{"formula": "Ba₂GeBiAs", "sg": "#11", "xc": "r²SCAN+rVV10", "quadrupole coupling size (Bi) [MHz]": 636, "highest NQR line (Bi) [MHz]": 96.9, "field gradient Vzz (As) [×10²¹ V/m²]": 16.3, "field gradient's asymmetry (As)": 0.24, "quadrupole coupling size (As) [MHz]": 123, "highest NQR line (As) [MHz]": 61.9}
{"formula": "Zr4Bi2AsP", "sg": "P-3m1", "xc": "DFT-r2SCAN", "quadrupole coupling size (As) [MHz]": 8.66, "highest NQR line (As) [MHz]": 4.33, "field gradient Vzz (P) [×10²¹ V/m²]": 0.30, "field gradient's asymmetry (P)": 0.00}
{"formula": "CoPdPtAu", "sg": "#99", "xc": "DFT-r2SCAN", "quadrupole coupling size (Pd) [MHz]": 35.7, "highest NQR line (Pd) [MHz]": 10.7}
{"formula": "LaPd₂Sn₂", "sg": "#12", "xc": "DFT-r2SCAN", "quadrupole coupling size (Pd) [MHz]": 45.9, "highest NQR line (Pd) [MHz]": 12.8, "field gradient Vzz (Sn) [×10²¹ V/m²]": 12.6, "field gradient's asymmetry (Sn)": 0.14}